{"compound": "monoclinic C1 Co1 Fe2 Zn1", "space_group": "C2/m, monoclinic", "method": "r²SCAN", "Fe 3d contribution to N(E_F) in states per eV per Fe atom": 0.49, "Co 3d contribution to N(E_F) in states per eV per Co atom": 0.64, "Zn 3d contribution to N(E_F) in states per eV per Zn atom": 0.009, "C 2p contribution to N(E_F) in states per eV per C atom": 0.066}
{"compound": "NaAuP", "space_group": "C2/m", "method": "r²SCAN", "Au 5d contribution to N(E_F) in states per eV per Au atom": 0.031, "P 3p contribution to N(E_F) in states per eV per P atom": 0.043}